Simulation summary

## tetragonal WO₃ (space group P4/nmm, no. 129)
HSE results
unit-cell volume: 111.0 Å³
number of atoms in the cell: 8